First-principles data

Cs2Na2Mg4As3P (I4mm, tetragonal) by DFT (LDA) -> E_mix (ref. CsNaMg2P2 and CsNaMg2As2, both P4mm) 5.256 meV per atom